Simulation summary

HSE06 with spin–orbit coupling gives the Al0.9375Ga0.0625As0.3125P0.25Sb0.4375–Ge heterointerface, (110) orientation, at the in-plane lattice constant of Cd0.625Mg0.375S a VBO (Al0.9375Ga0.0625As0.3125P0.25Sb0.4375 relative to Ge) of -0.834 eV, a computed energy gap of Al0.9375Ga0.0625As0.3125P0.25Sb0.4375 of 1.40 eV and a computed energy gap of Ge of 0.239 eV. a dielectric-dependent hybrid with spin–orbit coupling gives β-In0.25Ga1.75O3/β-Al0.25Ga1.75O3 on β-Ga2O3(−201) (remark: this method failed a lab check: barrier for holes) a VBO (β-In0.25Ga1.75O3 relative to β-Al0.25Ga1.75O3) of 0.167 eV.